First-principles data

Compound & Symmetry & Method & Result \\
\hline
AlBrF & P$\bar{1}$ & rev-vdW-DF2 & cell volume V (6 atoms) 131.6 Å³ \\
tungsten vanadium carbide WVC$_{2}$ & P$\bar{4}$m2 & SCAN & unit cell volume (Z = 1) 48.07 Å³; volume per atom 12.02 Å³ \\
scandium osmium oxide Sc$_{3}$OsO & Cmcm & DFT (r2SCAN) & unit-cell volume (Z = 4) 320.4 Å³ \\
La-Ru-Al compound La$_{2}$Ru$_{2}$Al & Immm & DFT (r2SCAN) & conventional cell volume 219.2 Å³; number of atoms in the cell 10; volume per atom 21.92 Å³ \\
rubidium silver hafnium telluride RbAgHfTe$_{3}$ & Cmcm & r2SCAN+rVV10 & unit cell volume 746.2 Å³; number of atoms in the cell 24 \\
α-arsenic(III) telluride & - & rev-vdW-DF2 & unit-cell volume 574.6 Å³; number of formula units Z 4 \\
In6GaPAs6 & R3m & GFN1-xTB (tight binding) & unit cell volume (hexagonal axes) 1136 Å³; number of atoms in the cell 42; volume per atom 27.04 Å³ \\
Cs$_{3}$ClBr$_{2}$ & P$\bar{3}$m1 & DFT (PBEsol) & unit-cell volume 267.7 Å³; number of formula units Z 1; volume per atom 44.62 Å³ \\